{"formula": "Ga-jadeite (NaGaSi2O6)", "case": "(110) slab", "xc": "band alignment in G0W0 (on r²SCAN's bands)", "surface G₀W₀ ionization energy (IE) of the lowest-energy facet [eV]": 9.93, "depth of the G0W0 conduction band minimum below the vacuum level at the most stable surface [eV]": 1.94}